DFT results

Formula; Symmetry; Method; Result; measured
Li2MnZr2I12; P312; r2SCAN+rVV10; "theoretical density 5.06 g/cm^3; energy above the lowest-energy combination of other phases 58 meV atom⁻¹; energy of cohesion 3.16 eV per atom"; -
BaCd2As2; I4/mmm; r²SCAN; "theoretical density 6.39 g/cm^3; energy above the lowest-energy combination of other phases 65 meV atom⁻¹; energy of cohesion 2.73 eV per atom"; -
FrRbI2; R-3m, #166; r2SCAN+rVV10; "theoretical density 4.33 g/cm^3; energy above the lowest-energy combination of other phases 32 meV atom⁻¹"; -
NaLiYbIn4; P-6m2; GGA-PBE; "theoretical density 6.20 g/cm^3; energy above the lowest-energy combination of other phases 65 meV atom⁻¹; energy of cohesion 2.19 eV per atom; N(EF) 0.24 per eV per atom"; -
manganese trifluoride; I4/mcm, #140; r2SCAN+U; "theoretical density 3.33 g/cm^3; energy above the lowest-energy combination of other phases 22 meV atom⁻¹; N(EF) 0.14 per eV per atom"; MnF3 (triclinic, distorted rhombohedral, P-1): density = 3.66 g/cm³ (powder, X-ray diffraction)
titanium(IV) sulfide; R-3m, #166; r2SCAN+D4; "theoretical density 2.90 g/cm^3; energy above the lowest-energy combination of other phases 22 meV atom⁻¹"; TiS2 (P-3m1): density = 3.28 g/cm³
TlZrS2; R-3m, #166; GGA-PBEsol; "theoretical density 6.62 g/cm^3; N(EF) 0.49 per eV per atom"; -
NbS2Br2; C2/m, #12; optB86b-vdW; "theoretical density 4.35 g/cm^3; energy above the lowest-energy combination of other phases -39 meV atom⁻¹"; -
yttrium sesquiselenide; Fddd, #70; r²SCAN; "theoretical density 4.73 g/cm^3; energy above the lowest-energy combination of other phases -102 meV atom⁻¹; energy of cohesion 5.36 eV per atom"; density = 5.13 g/cm³
Rb2KGdCl6; Fm-3m, #225; r²SCAN; "theoretical density 2.75 g/cm^3; energy above the lowest-energy combination of other phases 51 meV atom⁻¹; energy of cohesion 3.81 eV per atom"; -
barium monouranate; R-3m, #166; r2SCAN+rVV10; "theoretical density 8.21 g/cm^3; energy above the lowest-energy combination of other phases 64 meV atom⁻¹; energy of cohesion 6.69 eV per atom"; BaUO4 (orthorhombic, Pbcm): density = 7.56 g/cm³ (298 K)
Hf3Hg; R3m; r²SCAN; "theoretical density 13.86 g/cm^3; energy above the lowest-energy combination of other phases 74 meV atom⁻¹; energy of cohesion 4.94 eV per atom; N(EF) 0.57 per eV per atom"; -
dibarium nitride; R-3m, #166; r²SCAN; "theoretical density 4.490 g/cm^3; mean distance to the closest neighbouring atom 2.753 Å; lattice parameter along the a axis 4.012 Å; lattice parameter c 22.97 Å; ⟨d⟩ from the Ba site to its 3 NNs 2.753 Å"; a = 4.029, c = 22.425 Å (293 K)
thallous fluoride; P4/nmm, #129; r2SCAN+rVV10; "theoretical density 9.12 g/cm^3; energy above the lowest-energy combination of other phases -237 meV atom⁻¹; energy of cohesion 3.51 eV per atom"; "TlF (Pbcm): cohesive energy = 582 kJ/mol (heats of formation); TlF (α): density = 8.36 g/cm³"
BaCuSi2As3; P21/m, #11; r2SCAN+rVV10; "theoretical density 5.03 g/cm^3; energy above the lowest-energy combination of other phases 5 meV atom⁻¹; energy of cohesion 4.11 eV per atom"; -
Pd2AuSbSn; P3m1, #156; r²SCAN; "theoretical density 10.90 g/cm^3; mean distance to the closest neighbouring atom 2.717 Å; lattice parameter along the a axis 4.493 Å; lattice parameter c 5.667 Å; ⟨d⟩ from the Sb site to its 8 NNs 2.914 Å"; -
Ba2ZnIrO6; Fm-3m; r²SCAN; "theoretical density 7.87 g/cm^3; energy of cohesion 4.98 eV per atom"; -
RbAgCuF6; C2/c, #15; r²SCAN; "theoretical density 4.47 g/cm^3; energy above the lowest-energy combination of other phases 5 meV atom⁻¹; energy of cohesion 3.33 eV per atom"; -
Sr2(SO4)F2; C2, #5; r²SCAN; "theoretical density 3.86 g/cm^3; energy above the lowest-energy combination of other phases 68 meV atom⁻¹; energy of cohesion 5.15 eV per atom"; -
Cd2FeO4; Pbam, #55; r2SCAN+U; "theoretical density 7.00 g/cm^3; energy above the lowest-energy combination of other phases 65 meV atom⁻¹; N(EF) 0.15 per eV per atom"; -
Li2NiSi; P63/mmc, #194; GGA-PBEsol; "theoretical density 3.11 g/cm^3; N(EF) 0.55 per eV per atom"; -
ordered FeAs0.5P0.5; P21/m, #11; r²SCAN; "theoretical density 7.15 g/cm^3; energy above the lowest-energy combination of other phases 31 meV atom⁻¹; energy of cohesion 4.15 eV per atom; N(EF) 0.10 per eV per atom"; -
L12 TaRh3; -; LDA; "theoretical density 14.59 g/cm^3; N(EF) 0.48 per eV per atom"; -
ThFeCo2Ni2; Cmmm, #65; r²SCAN; "theoretical density 10.16 g/cm^3; energy above the lowest-energy combination of other phases 88 meV atom⁻¹; energy of cohesion 5.08 eV per atom; N(EF) 0.69 per eV per atom"; -